Simulation summary

r2SCAN+D4 gives LiBC2O6 (C2) a unit-cell volume of 179.8 Å³, a number of atoms in the cell of 20 and a volume per atom of 8.990 Å³.
PBEsol gives YAlO2S (P4mm) a unit-cell volume of 72.01 Å³ and a number of formula units Z of 1.
PBEsol gives potassium scandium indium oxide (K2ScInO4) (P2/m) a unit-cell volume (8 atoms) of 112.0 Å³.
r2SCAN+rVV10 predicts that cesium manganese uranium telluride (Cs2MnU2Te6) (C2/m) has a unit-cell volume of 891.4 Å³, a number of formula units Z of 2 and a volume per atom of 40.52 Å³.
PBEsol gives lithium carbide (LiC) (Immm) a unit-cell volume (Z = 4) of 92.58 Å³.
PET-OMat-S (machine-learned potential) gives lithium lanthanum tungsten selenide (LiLaW2Se8) (I-4) a unit-cell volume (24 atoms) of 668.2 Å³.
PBE+D3 gives SiF4 (I-43m) a unit-cell volume (10 atoms) of 168.6 Å³.
r²SCAN predicts that intermetallic RuCu4Zn5 (Pmmm) has a unit-cell volume of 126.5 Å³, a number of atoms in the cell of 10 and a volume per atom of 12.65 Å³.
PBE predicts that IrAsS (Pca2_1) has a unit-cell volume of 199.4 Å³, a number of atoms in the cell of 12 and a volume per atom of 16.62 Å³.
r²SCAN gives gadolinium bismuth indium oxide (Gd15Bi16InO48) (R3) a unit-cell volume (hexagonal axes) of 3785 Å³ and a number of formula units Z of 3.
r²SCAN gives barium copper phosphide (Ba2Cu3P3) (Immm) a unit-cell volume of 643.6 Å³, a number of atoms in the cell of 32 and a volume per atom of 20.11 Å³.
EAM (force field) gives intermetallic PdAu4 (I4/m) a unit-cell volume (10 atoms) of 165.2 Å³ and a volume per atom of 16.52 Å³.
r²SCAN gives strontium tungsten nitride (SrWN3) (P1) a unit-cell volume (10 atoms) of 143.6 Å³.
PBEsol gives Cs3Rb3Zn2HgTe3 (Imm2) a unit-cell volume of 960.5 Å³, a number of formula units Z of 2 and a volume per atom of 40.02 Å³.
HSE06+D3 gives BePdBr4 (C2/c) a unit-cell volume of 612.2 Å³ and a number of formula units Z of 4.
r²SCAN predicts that intermetallic TaWAu (P4/nmm) has a unit-cell volume of 101.4 Å³, a number of formula units Z of 2 and a volume per atom of 16.89 Å³.
SevenNet-l3i5+D3(BJ) (machine-learned potential) gives Cd6MgSe3Te4 (R3m) a unit-cell volume (hexagonal axes, Z = 3) of 1333 Å³.
r²SCAN predicts that intermetallic Re4Os3Ir3Al10 (P4mm) has a unit-cell volume of 275.2 Å³ and a number of formula units Z of 1.
SevenNet-l3i5+D3(BJ) (machine-learned potential) gives magnesium hafnium oxide (Mg2HfO4) (C2/m) a unit-cell volume (14 atoms) of 179.3 Å³.
r2SCAN+rVV10 predicts that C14H15Cl2NS (P-1) has a unit-cell volume of 677.8 Å³ and a number of atoms in the cell of 66.
SevenNet-0 (machine-learned potential) gives rhenium molybdenum oxide (Re2MoO9) (Cmmm) a unit-cell volume of 363.2 Å³ and a number of formula units Z of 2.
PET-OMAD-S (machine-learned potential) predicts that Ga4AlAs2Sb3 (Imm2) has a unit-cell volume of 523.0 Å³, a number of atoms in the cell of 20 and a volume per atom of 26.15 Å³.
HSE06 predicts that BaAl2SiSe6 (P1) has a unit-cell volume of 269.5 Å³ and a number of atoms in the cell of 10.
PBE gives potassium rubidium palladium telluride (KRbPd3Te4) (Fdd2) a unit-cell volume of 2328 Å³, a number of atoms in the cell of 72 and a volume per atom of 32.33 Å³.